First-principles data

Within SevenNet-l3i5 (machine-learned potential), AuAgCu (space group Imm2, orthorhombic) (remark: doubtful: it relaxed to a cell whose proportions differ from the given one's by over 8%) is found to have a unit cell volume (Z = 2) of 96.32 Å³ and a volume per atom of 16.05 Å³.
Within rev-vdW-DF2, W3MoSe4Te4 (space group P3m1, trigonal) is found to have a unit-cell volume of 274.7 Å³ and a number of formula units Z of 1.
TlLa4AlTiTa4O20 (space group P-1, triclinic) was studied in r²SCAN, where its volume of the conventional unit cell equals 927.5 Å³ and its number of formula units Z equals 2.
Within PBEsol, Zr2TiNi (space group P4/mmm) is found to have a unit-cell volume (4 atoms) of 70.29 Å³.
Within r²SCAN, TbRh2Ge2 (space group I4/mmm, tetragonal) is found to have a unit-cell volume of 174.0 Å³ and a number of formula units Z of 2.
Within PBE, ZrVSiGe (space group Pmm2, orthorhombic) is found to have a volume of the unit cell of 132.6 Å³ and a number of atoms in the cell of 8.
LaNi4Ag (space group F-43m) was studied in r²SCAN, where its conventional cell volume (Z = 4) equals 353.2 Å³.
Within PBEsol, Ge3SiO8 (space group Immm, orthorhombic) is found to have a unit cell volume of 216.5 Å³, a number of formula units Z of 2 and a volume per atom of 9.020 Å³.
PbSb2Nb2O9 (space group I4/mmm) was studied in MACE-MPA-0+D3(BJ) (machine-learned potential), where its volume of the conventional unit cell (Z = 2) equals 374.5 Å³.
Within LDA, Ca3SeO6 (space group R-3, rhombohedral) is found to have a unit cell volume (hexagonal axes, 30 atoms) of 351.3 Å³.
Within PBEsol, Pb2Se3S (space group Fmm2, orthorhombic) is found to have a cell volume of 608.9 Å³ and a number of atoms in the cell of 24.
BeZn3Se4 (space group Pm, monoclinic) was studied in SevenNet-l3i5 (machine-learned potential), where its cell volume (8 atoms) equals 177.1 Å³.
CuHgPCl (space group I4/mmm, tetragonal) was studied in r²SCAN+rVV10, where its cell volume V equals 335.7 Å³, its number of atoms in the cell equals 16 and its volume per atom equals 20.98 Å³.
Within r²SCAN+U, FeU3(PO4)6 (space group R3) is found to have a cell volume (hexagonal axes, Z = 3) of 1639 Å³.
Within PBEsol, La2AgCu (space group P4/mmm, tetragonal) is found to have a cell volume V of 98.13 Å³ and a number of formula units Z of 1.
Zn6TiO8 (space group Fm-3m, cubic) was studied in TM, where its unit-cell volume (60 atoms) equals 630.1 Å³.
Within HSE06, Sr2MoO5 (space group P1, triclinic) is found to have a cell volume (32 atoms) of 531.5 Å³.
PbGe3Se4 (space group Cm, monoclinic) was studied in PET-OMat-S (machine-learned potential), where its unit cell volume (16 atoms) equals 413.6 Å³ and its volume per atom equals 25.85 Å³.
In2Al3N5 (space group I-4m2) was studied in TM, where its cell volume (20 atoms) equals 245.8 Å³.
NaPO2F2 (space group P-421m, tetragonal) was studied in rev-vdW-DF2, where its unit cell volume (12 atoms) equals 196.0 Å³ and its volume per atom equals 16.33 Å³.
Within r²SCAN, UFeAs2 (space group P4/nmm, tetragonal) is found to have a volume of the conventional unit cell of 150.6 Å³, a number of formula units Z of 2 and a volume per atom of 18.83 Å³.
Mn4SSeTe2 (space group R3m, rhombohedral) was studied in PBEsol, where its conventional cell volume (hexagonal axes) equals 624.8 Å³ and its number of formula units Z equals 3.
Within r²SCAN+U, V3O4 (space group Fdd2, orthorhombic) is found to have a unit cell volume of 570.6 Å³, a number of atoms in the cell of 56 and a volume per atom of 10.19 Å³.
Within PBEsol, CrTi2Te4 (space group C2/m, monoclinic) is found to have a unit cell volume (Z = 2) of 317.0 Å³ and a volume per atom of 22.64 Å³.